DFT results

r2SCAN gives the lanthanum chromium nitride La2CrN3 [Immm, No. 71] a density of states at the Fermi energy of 0.22 per eV per atom.
r2SCAN predicts that the lanthanum cobalt aluminum carbide La2Co2Al2C [C2/m, No. 12] has a density of states at the Fermi energy of 0.44 per eV per atom.
r2SCAN gives V4GeAsN2 [P-6m2, No. 187] a density of states at the Fermi energy of 0.60 per eV per atom.
r2SCAN predicts that LaNi4Ir [Cmmm] has a density of states at the Fermi energy of 0.80 per eV per atom.
r2SCAN gives the iron aluminum silicide Fe3Al2Si [P6_3/mmc, No. 194] a density of states at the Fermi energy of 0.37 per eV per atom.
r2SCAN predicts that the La-Rh-Pd-Sn compound La3Rh2Pd2Sn4 [Immm, No. 71] has a density of states at the Fermi energy of 0.50 per eV per atom.
r2SCAN predicts that the Tm-Pt-Ga compound Tm3Pt2Ga9 [Immm, No. 71] has a density of states at the Fermi energy of 0.27 per eV per atom.
r2SCAN gives Ca2Pt2Cu [Immm] a density of states at the Fermi energy of 0.33 per eV per atom.
r2SCAN predicts that the Sc-Ru-Ga compound Sc6Ru7Ga16 [Fm-3m, No. 225] has a density of states at the Fermi energy of 0.47 per eV per atom.
r2SCAN gives the Y-Pd-Bi compound Y2Pd2Bi [P4/mbm, No. 127] a density of states at the Fermi energy of 0.62 per eV per atom.
r2SCAN predicts that the silver gold antimonide Ag6Au2Sb [Immm, No. 71] has a density of states at the Fermi energy of 0.28 per eV per atom.
r2SCAN gives Ag6SnBi [P-6m2] a density of states at the Fermi energy of 0.31 per eV per atom.
r2SCAN+rVV10 predicts that the rubidium cerium sulfide RbCe2S4 [Pnma, No. 62] has a density of states at the Fermi energy of 1.52 per eV per atom.
r2SCAN predicts that ordered Hf0.5Zr0.5Ta2 [F-43m, No. 216] has a density of states at the Fermi energy of 1.89 per eV per atom.
r2SCAN predicts that the Au-Zn-Sn compound Au2Zn2Sn [P4/mbm, No. 127] has a density of states at the Fermi energy of 0.35 per eV per atom.
r2SCAN+rVV10 gives 3R graphite (C) a density of states at the Fermi energy of 0.002 per eV per atom.
r2SCAN predicts that the yttrium aluminum nitride Y9Al3N2 [P-3m1, No. 164] has a density of states at the Fermi energy of 0.71 per eV per atom.
r2SCAN predicts that the iron gallium boride Fe6GaB2 [Immm, No. 71] has a density of states at the Fermi energy of 0.47 per eV per atom.
r2SCAN predicts that MnRh2Cu [P4/mmm] has a density of states at the Fermi energy of 1.06 per eV per atom.
r2SCAN predicts that the lanthanum copper gallium germanide LaCuGaGe2 [I-4m2, No. 119] has a density of states at the Fermi energy of 0.42 per eV per atom.
r2SCAN predicts that Sc4CON2 [I4/mmm, No. 139] has a density of states at the Fermi energy of 0.014 per eV per atom.
r2SCAN predicts that the gold bismuth antimonide Au3BiSb [P-1, No. 2] has a density of states at the Fermi energy of 0.37 per eV per atom.
r2SCAN predicts that the Ba-Pd-Pt compound Ba3Pd8Pt [R-3m, No. 166] has a density of states at the Fermi energy of 0.82 per eV per atom.
r2SCAN gives SrPd3B [I4mm] a density of states at the Fermi energy of 0.35 per eV per atom.